## NdBi2O4Br (No. 123), for T = 300 K
r²SCAN results
a-axis lattice thermal conductivity of a single 100 nm grain: 6.2 W m-1 K-1
κ_L along b in a single 100 nm grain: 6.2 W m-1 K-1
intragrain lattice thermal conductivity along c for a grain size of 100 nm: 0.74 W m-1 K-1

## C2/c Ba2ZnO3(001) on F-43m VFeSb(100)
r²SCAN+rVV10 with HSE06 band edges results
ΔE_v (film relative to the substrate): -2.46 eV
ΔE_c (film relative to the substrate): 0.563 eV

## KSr2NpBr8 (P2/m)
r²SCAN+U results
formation energy relative to the convex hull: 51 meV atom⁻¹
D_calc: 3.91 g/cm3

## Sr2ScInSe5 (Cmc21)
r²SCAN+rVV10 results
valence-band separation E_v1 − E_v2: 0.00 eV

## Pb4CdS5 (No. 166)
r²SCAN results
remark: without LO-TO splitting
top zone-centre optical mode: 245 cm^-1

## Ga11AlO18 (Cm), (40-1) surface
r²SCAN+rVV10 results
surface energy: 1.35 J/m^2

## Nb3W (No. 65)
r²SCAN results
magnetic moment per atom: 0.00 Bohr magnetons per atom

## P4/nmm LaCuOSe(101) on P-3m1 Pr2O2S(01-11)
r²SCAN+rVV10 results
ideal work of separation (W_sep): 0.71 J/m^2
shortest interatomic distance across the interface: 2.24 angstrom
interface dipole Δ: 0.46 eV